Calculated properties

| compound | symmetry | case | functional | remark | result | experiment |
|---|---|---|---|---|---|---|
| Cu1 S4 Sb1 Sn1 | Imma, no. 74 | - | r2SCAN | - | rms displacement of Cu along the a axis at 298 K 0.139 angstrom; square root of the b-axis mean-square displacement of Cu at 298 K 0.114 angstrom; Cu c-axis RMS displacement at 298 K 0.128 angstrom; rms displacement of Sn along the a axis at 298 K 0.114 angstrom; square root of the b-axis mean-square displacement of Sn at 298 K 0.096 angstrom; Sn c-axis RMS displacement at 298 K 0.107 angstrom | - |
| Ba1 F2 Mo1 O5 Te1 | P21/c, no. 14 | - | r2SCAN | - | second-order elastic constant C44 37.5 GPa; second-order elastic constant C55 18.6 GPa; second-order elastic constant C66 20.4 GPa; second-order elastic constant C15 3.4 GPa; second-order elastic constant C25 0.6 GPa; second-order elastic constant C35 -13.6 GPa | - |
| Br1 Cr3 I6 Se1 | P3m1, no. 156 | - | r2SCAN with spin–orbit coupling | - | Cr orbital moment for magnetization along the c axis 0.041 μ_B; orbital moment per Cr atom (M ∥ a) 0.038 μ_B | - |
| Ba1 O8 P2 Ta1 | C2/m, no. 12 | - | r2SCAN shifted to the HSE06 gap | - | RI (long-wavelength limit) 1.72; ε_inf 2.96; index of refraction n for 589 nm light 1.76; optical birefringence (λ → ∞) 0.039; birefringence Δn at 589 nm 0.076; direct optical absorption onset E_onset at 1 μm⁻¹ 3.11 eV | - |
| Al2 Nb3 Re4 | I4/mmm, no. 139 | - | r2SCAN | - | K_0 247 GPa | - |
| MgHf(SO4)3 | R3c | - | HSE06 | - | ε_inf 2.40; index of refraction (n) 1.55; double refraction 0.015; reflectivity below the band gap 0.046; electronic polarisability 18.7 Å³ per formula unit | - |
| Ag1 Au6 Zr1 | C2/m, no. 12 | - | r2SCAN | - | electric field gradient V_zz at Zr 2.78 ×10²¹ V/m²; (V_xx − V_yy)/V_zz at the Zr site 0.94; size of the Zr NMR quadrupolar coupling C_Q 11.8 MHz; highest Zr NQR frequency 3.15 MHz; electric field gradient V_zz at Ag -0.97 ×10²¹ V/m²; (V_xx − V_yy)/V_zz at the Ag site 0.38 | - |
| Br4 Li2 Pb1 | C2/m, no. 12 | - | r2SCAN | - | static dielectric constant 9.8 | - |
| Au2 Ga1 Sr2 | C2/m, no. 12 | - | r2SCAN | - | Sr 4d PDOS at E_F (states/eV/Sr atom) 0.70; Au 5d PDOS at E_F (states/eV/Au atom) 0.079; Ga 4s PDOS at E_F (states/eV/Ga atom) 0.047; Ga 4p PDOS at E_F (states/eV/Ga atom) 1.00 | - |
| Ag1 B1 Zr1 | R3m, no. 160 | - | r2SCAN | - | 400–700 nm absorption cross section per volume of a sphere in water in the small-particle limit 21 μm²/μm³; 700–1350 nm absorption cross section per volume of a sphere in water in the small-particle limit 3.6 μm²/μm³ | - |
| lanthanum magnesium titanate (La2MgTiO6) | P21/c, no. 14 | Mg vacancy (V_Mg), Δμ at the growth limit of lowest defect ΔH_f | r2SCAN with HSE06 band edges | - | energy of formation for net charge +4 with the electron chemical potential at the VBM 0.28 eV; energy of formation for net charge +2 with the electron chemical potential at the VBM 1.74 eV; energy of formation for net charge +1 with the electron chemical potential at the VBM 3.01 eV; energy of formation for net charge 0 with the electron chemical potential at the VBM 4.18 eV; energy of formation for net charge -2 with the electron chemical potential at the VBM 5.93 eV | - |
| amorphous Ge34As26Se31Te9 | - | - | r2SCAN+rVV10 | a learned potential made the glass; its conductivities tend to be high | κ_min (Cahill-Pohl, 300 K) 0.34 W m⁻¹ K⁻¹; high-T Cahill-Watson-Pohl minimum thermal conductivity 0.35 W m⁻¹ K⁻¹; longitudinal speed of sound 2.72 km s⁻¹; v_T 1.51 km s⁻¹ | - |
| Dy1 Fe2 Ge2 | I4/mmm, no. 139 | - | r2SCAN | - | maximum ρλ over the transport axes 20.4 ×10⁻¹⁶ Ω m²; spin polarization of the current 65 % | - |
| O6 Ta2 Ti1 | Cm, no. 8 | - | PBEsol | - | E_f -2.88 eV per atom | - |
| As2 Ga5 N3 | Cm, no. 8 | - | MACE-MPA-0 (machine-learned potential) | - | mean atomic volume 15.8 Å3/atom | - |
| Ir4 Ta3 V1 | P2/m, no. 10 | - | r2SCAN | - | unscreened plasma frequency 5.89 eV; root-mean-square Fermi velocity 5.75 ×10⁵ m/s; resistivity–mean free path product (ρλ) 8.84 ×10⁻¹⁶ Ω m²; minimum plasma frequency 4.39 eV; highest plasma frequency ω_p in any direction 6.72 eV; ρλ product along the best axis 6.48 ×10⁻¹⁶ Ω m² | - |
| calcium indium sulfide (CaIn2S4) | Cccm, no. 66 | Ni dopant on an In site (Ni_In) | HSE06 | - | (3+/2+) defect level above the top of the valence band 0.08 eV; (3+/2+) defect level below the bottom of the conduction band 3.03 eV; (0/1−) defect level above the top of the valence band 0.62 eV; (0/1−) defect level below the bottom of the conduction band 2.49 eV; (1−/2−) defect level above the top of the valence band 3.04 eV; (1−/2−) defect level below the bottom of the conduction band 0.07 eV | - |
| Ba7In3N2 | Cmmm | - | r2SCAN | - | mean atomic volume 35.0 Å3/atom | - |
| BaI2·2H2O | C2/c | - | r2SCAN | - | D_calc 4.18 g cm⁻³; decomposition energy (negative if stable) -6 meV/atom; cohesive energy of the solid 3.60 eV per atom | density 4.205 g/cm³ |
| Pt1 Sb1 Se1 (0 0 1) surface | P213, no. 198 | 12.7-Å-thick slab | rev-vdW-DF2 | - | N(E) within ~0.2 eV of E_F 0.272 states/eV per atom | - |
| Ga1 Ni1 Rh1 Sc1 | F-43m, no. 216 | - | BLYP | - | mean atomic volume 15.3 Å3/atom | - |
| Ag2 Ge1 S1 Se2 | Cmc21, no. 36 | - | HSE06 with spin–orbit coupling | - | intrinsic S at T = 600 K (DOS scattering model) -879 μV K⁻¹; intrinsic S at T = 900 K (DOS scattering model) -584 μV K⁻¹ | - |
| Ca6 In5 | Immm, no. 71 | - | r2SCAN | - | mean atomic volume 30.5 Å3/atom | - |
| amorphous As22Se61Te17 | - | - | r2SCAN+rVV10 | a learned potential made the glass; its conductivities tend to be high | κ_min (Cahill-Pohl, 300 K) 0.24 W m⁻¹ K⁻¹; high-T Cahill-Watson-Pohl minimum thermal conductivity 0.25 W m⁻¹ K⁻¹; longitudinal speed of sound 2.10 km s⁻¹; v_T 1.11 km s⁻¹ | - |
| elemental sulfur (S) | Cmme, no. 67 | at a pressure of 1 GPa | rVV10 | - | softest optical mode frequency at q = 0 (negative if unstable) 89.39 1/cm | - |
| lacunar spinel GeV4S8 (1 1 0) surface | - | S termination above a half-occupied layer of S and V | r2SCAN | - | shift of the outer S atoms toward the vacuum, relative to the slab midplane -0.12 angstrom | - |
| Co1 O14 S2 Sm2 Te2 | P-1, no. 2 | - | r2SCAN+U | - | K_0 46 GPa | - |
| Ca3 Mg2 Ni13 | R-3m, no. 166 | - | r2SCAN | metallic, and in good metals electrons carry most of the heat | K/μ 2.01; longitudinal wave velocity 5.67 km s⁻¹; v_t 3.10 km s⁻¹; average speed of sound 3.45 km s⁻¹; Debye temperature 429 K; κ_ph,min 1.1 W m⁻¹ K⁻¹ | - |
| N2 O2 Se3 | C2/c, no. 15 | - | rev-vdW-DF2 | doubtful | N(E) within ~0.4 eV of E_F 0.119 states/eV per atom | - |
| C1 Cu1 Ni3 | Pm-3m, no. 221 | - | r2SCAN | - | μ_0M 0.20 T; spin polarization at E_F 52 % | - |
| boron nitride (BN) | F-43m, no. 216 | H–S complex (H_i–S_N) | HSE06 | - | metastable (1+/0) defect level above the top of the valence band 2.40 eV; metastable (1+/0) defect level below the bottom of the conduction band 3.40 eV | - |
| Ni3Sn-type Ti3In | - | Zr dopant on an In site (Zr_In), 25% Zr substitution | r2SCAN | - | N(E) within ~0.4 eV of E_F 1.108 states/eV per atom | - |